formula, symmetry, functional, remark, result
Na3ClBr2, P-3m1, LDA, -, cell volume V (Z = 1) 138.7 Å³
PbMnCl2I2, P2/m, PBE+D3(BJ), -, cell volume V 189.1 Å³; number of atoms in the cell 6; volume per atom 31.51 Å³
Ru5Ga3, Cmmm, MACE-MPA-0 (machine-learned potential), -, cell volume V 225.7 Å³; number of atoms in the cell 16; volume per atom 14.11 Å³
Sr8ZnAg, Cmmm, PBEsol, -, cell volume V 836.0 Å³; number of atoms in the cell 20
rock-salt thorium(IV) carbide, Fm-3m, PBEsol, -, cell volume V 148.7 Å³; number of atoms in the cell 8
AgLaO2, R-3m, BLYP, -, "cell volume V (hexagonal axes, 12 atoms) 248.3 Å³; volume per atom 20.69 Å³"
Ti6PdSb2, P-62m, r2SCAN, -, cell volume V 162.3 Å³; number of atoms in the cell 9
NbZr2SiC4, P3m1, MACE-MPA-0 (machine-learned potential), -, cell volume V 116.4 Å³; number of formula units Z 1; volume per atom 14.55 Å³
Ta2WSiC4, P3m1, PBEsol, -, cell volume V (Z = 1) 101.5 Å³
MoSeS (molybdenum sulfoselenide), P-3m1, r2SCAN+rVV10, -, cell volume V 117.1 Å³; number of atoms in the cell 6; volume per atom 19.52 Å³
Ba2CoGa, R3m, rev-vdW-DF2, -, "cell volume V (hexagonal axes, Z = 3) 412.3 Å³; volume per atom 34.36 Å³"
CaNd5P2S4, C2/m, r2SCAN, -, cell volume V (24 atoms) 585.8 Å³
ScNbSe2I5, F222, r2SCAN+D4, -, cell volume V 2564 Å³; number of atoms in the cell 72
TiTe (titanium(II) telluride), Pnma, PBEsol, -, cell volume V 164.8 Å³; number of formula units Z 4
cubic RbBH4, F-43m, PBE, doubtful, cell volume V (Z = 4) 348.1 Å³; volume per atom 14.50 Å³
MgBe4SSe4, R3m, TPSS, -, cell volume V (hexagonal axes) 553.9 Å³; number of formula units Z 3
Sr3V4O9, C2, PBE+U, -, cell volume V (32 atoms) 414.4 Å³
Ba2PbTeO6, C2/m, r2SCAN, -, cell volume V 324.8 Å³; number of formula units Z 2
VMoAs2, Pmc2_1, r2SCAN, -, cell volume V (Z = 2) 127.8 Å³
V2NbTa2C5, Immm, PBE, -, cell volume V (Z = 2) 209.4 Å³
Pt4SiH2, P4/mmm, r2SCAN, -, cell volume V (7 atoms) 86.10 Å³; volume per atom 12.30 Å³
RbCrS2, R3m, HISS, -, "cell volume V (hexagonal axes, 12 atoms) 257.3 Å³"
Ta2NiTe7, C2/m, r2SCAN+rVV10, -, cell volume V 1078 Å³; number of atoms in the cell 40
In2GaNSb2, P3m1, r2SCAN+SOC, -, cell volume V (Z = 2) 311.0 Å³